First-principles data

Compound & Space group & System & Method & Median mean free path of heat-carrying phonons [nm] & κ-weighted median phonon speed [km s⁻¹] & Median τ of heat-carrying phonons [ps] \\
\hline
Mg₃Ni₅O₈ & No. 166 & evaluated at temperature T = 600 K & r2SCAN+U & 33 & 4.3 & 8.2 \\
Ca2SnO4 & Pbam & at 300 K & r2SCAN meta-GGA & 33 & 3.5 & 8.4 \\
ZnIn2SnO6 & R3 & at 600 K & r2SCAN meta-GGA & 25 & 2.9 & 6.7 \\
BaFe₂(P₂O₇)₂ & No. 2 & evaluated at temperature T = 600 K & r2SCAN+U & 6.1 & 2.7 & 2.6 \\